Simulation summary

Within DFT (r2SCAN), Y2BeO4 in Pnma is found to have a computed band gap of 4.73 eV.
Within hybrid DFT (HSE06), rhombohedral PaCF in R-3m is found to have a computed band gap of 1.39 eV.